According to r2SCAN, TlCuPu2O8 (space group Cmmm, no. 65) has a unit cell volume of 319.7 Å³ and a number of formula units Z of 2. At the PET-OMat-S (machine-learned potential) level, TaMnPt6 (space group P4/mmm) shows a unit cell volume of 124.8 Å³ and a number of atoms in the cell of 8.